DFT (r2SCAN) run on Th2Ni2Te (C2/m) finished: magnitude of C_Q(Ni) = 32.2 MHz, highest ν_NQR(Ni) = 18.0 MHz, electric field gradient V_zz at Te = 4.62 ×10²¹ V/m², quadrupole asymmetry parameter for tellurium = 0.89
DFT (r2SCAN) run on Ca3FeN3 (P6_3/m), at 600 K finished: phonon frequency at which cumulative κ_lat reaches 50% of the total = 75 1/cm, phonon frequency at which cumulative κ_lat reaches 90% of the total = 184 1/cm